Calculated properties

PBEsol, harmonic, at constant volume run on HfAuAl intermetallic (#186), element: Au finished: harmonic C_v(298 K) from PBEsol = 69.9 J/(mol K)
PBEsol, harmonic, at constant volume run on ZrAu4 (I4/m), element: Au finished: harmonic C_v(298 K) from PBEsol = 121.5 J/(mol K)
PBEsol, harmonic, at constant volume run on CrP₂ (chromium diphosphide) (#36) finished: harmonic C_v(298 K) from PBEsol = 60.3 J/(mol K)
PBEsol, harmonic, at constant volume run on HfAu₄ intermetallic (#87), element: Au finished: harmonic C_v(298 K) from PBEsol = 122.0 J/(mol K)
PBEsol, harmonic, at constant volume run on BiCaO₂Cl (#107) finished: harmonic C_v(298 K) from PBEsol = 108.0 J/(mol K)
PBEsol, harmonic, at constant volume run on tantalum beryllium boride TaBe₂B₂ (#139) finished: harmonic C_v(298 K) from PBEsol = 80.0 J/(mol K)
PBEsol, harmonic, at constant volume run on Tl3SbSe3 (R3m) finished: harmonic C_v(298 K) from PBEsol = 171.5 J/(mol K)
PBEsol, harmonic, at constant volume run on Lu2GeTe4 (Fd-3m) finished: harmonic C_v(298 K) from PBEsol = 170.8 J/(mol K)
PBEsol, harmonic, at constant volume run on La₇Lu intermetallic (#225) finished: harmonic C_v(298 K) from PBEsol = 197.6 J/(mol K)
PBEsol, harmonic, at constant volume run on CaBN (#63) finished: harmonic C_v(298 K) from PBEsol = 53.7 J/(mol K)
PBEsol, harmonic, at constant volume run on radium strontium bromide Ra₂SrBr₆ (#71) finished: harmonic C_v(298 K) from PBEsol = 221.4 J/(mol K)
PBEsol, harmonic, at constant volume run on ScAuGe (P63mc), element: Au finished: harmonic C_v(298 K) from PBEsol = 71.1 J/(mol K)
PBEsol, harmonic, at constant volume run on Tl2ThSnTe4 (C2/m) finished: harmonic C_v(298 K) from PBEsol = 196.8 J/(mol K)
PBEsol, harmonic, at constant volume run on MgInAlO4 (C2/m) finished: harmonic C_v(298 K) from PBEsol = 127.4 J/(mol K)
PBEsol, harmonic, at constant volume run on Pb₂RbClF₄ (#123) finished: harmonic C_v(298 K) from PBEsol = 188.0 J/(mol K)
PBEsol, harmonic, at constant volume run on PaPd2Ge2 (I4/mmm), element: Ge finished: harmonic C_v(298 K) from PBEsol = 119.0 J/(mol K)
PBEsol, harmonic, at constant volume run on MgCN₂ (magnesium carbodiimide) (#166) finished: harmonic C_v(298 K) from PBEsol = 64.8 J/(mol K)
PBEsol, harmonic, at constant volume run on strontium cadmium bismuth hydride SrCdBiH (#156), element: Sr finished: harmonic C_v(298 K) from PBEsol = 84.4 J/(mol K)
PBEsol, harmonic, at constant volume run on BiSBr (bismuth thiobromide) (#62) finished: harmonic C_v(298 K) from PBEsol = 71.7 J/(mol K)
PBEsol, harmonic, at constant volume run on tantalum ruthenium germanide TaRuGe (#62), element: Ge finished: harmonic C_v(298 K) from PBEsol = 69.9 J/(mol K)
PBEsol, harmonic, at constant volume run on rubidium copper zirconium sulfide Rb₂Cu₂ZrS₄ (#132), element: Cu finished: harmonic C_v(298 K) from PBEsol = 208.8 J/(mol K)
PBEsol, harmonic, at constant volume run on yttrium niobium beryllium sulfide Y₂NbBe₄S (#166), element: Be finished: harmonic C_v(298 K) from PBEsol = 157.6 J/(mol K)
PBEsol, harmonic, at constant volume run on YScPdCu intermetallic (#129) finished: harmonic C_v(298 K) from PBEsol = 96.4 J/(mol K)
PBEsol, harmonic, at constant volume run on lithium scandium copper antimonide Li₂ScCuSb₂ (#156), element: Sb finished: harmonic C_v(298 K) from PBEsol = 136.2 J/(mol K)